Computed values

| Crystal | Symmetry | System | Method | Remark | Result |
|---|---|---|---|---|---|
| barium chromium oxide (Ba$_3$Cr$_2$O$_6$) | #167 | - | HSE06 | - | computed minimum direct band gap 4.05 eV |
| magnesium lanthanum scandium oxide (MgLaScO$_4$) | #39 | - | SCAN | doubtful: it includes the strain energy of another functional's geometry | ΔH$_f$ -3.46 eV/atom |
| In$_3$AsSe$_3$ | #25 | (110)-oriented surface | r2SCAN+rVV10 | - | E$_{surf}$ 0.59 J m-2 |
| K$_2$Sb$_2$Se$_5$ | #2 | - | r2SCAN+rVV10 | - | average K Bader charge 0.83 e; average Sb Bader charge 0.93 e; average Se Bader charge -0.70 e |